First-principles data

Hf6PdRhCo2Cu2Al6 (P-6) by r2SCAN -> unit cell volume 288.4 Å³, number of atoms in the cell 18